We ran r2SCAN on the (Si_Zr–C_O) defect complex in m-zirconium(IV) oxide (remark: the host may rearrange around C_O–Si_Zr(+6); C_O–Si_Zr(+6) may not be converged; C_O(+6) may not be converged) and found that its association energy for C_O⁺⁶ + Si_Zr⁰ → (C_O-Si_Zr)⁺⁶ (positive if bound) is 1.91 eV. When SiO2 in P213 is calculated with r2SCAN, the conduction-band effective mass is 0.56 m₀. In experiments on SiO2 (amorphous), the electron mass is 0.5 m_e (film, tunnelling effective mass, thermally grown thin oxide, Fowler-Nordheim tunnelling). We ran HSE06 on the (100) surface of BaB4O7 in Pnma (ending in 2 O over 2 B, from the bulk band edges) and found that its E_vac − E_VBM is 7.4 eV. We ran HSE06 + SOC on electrons in orthorhombic strontium tin oxide in Pnma, #62 and found that its thermopower S with 1e+18 carriers/cm³ at 900 K is -497 μV K⁻¹, its thermopower S with 1e+19 carriers/cm³ at 900 K is -301 μV K⁻¹ and its thermopower S with 1e+20 carriers/cm³ at 900 K is -126 μV K⁻¹.